First-principles data

MoSe2 (molybdenum diselenide), free-standing 2D crystal, lattice parameters set to NbSe2 values | PBEsol | lowest optical phonon at the zone centre (negative if imaginary): 160.6 cm⁻¹
ScB5N6 (P-62m, hexagonal), lattice parameters set to AlB5N6 values | PBE0 | calculated smallest direct gap: 4.150 eV
PtSeTe (P3m1), (11-20) surface, 9.8 Å film | PBEsol | density of states within about 0.2 eV of the Fermi level: 0.313 states/eV per atom
Co2Mn3F10 (C2/m, monoclinic), transition: Curie | r2SCAN+U fit to orders, Monte Carlo | Curie temperature by the fit to orders: 52 K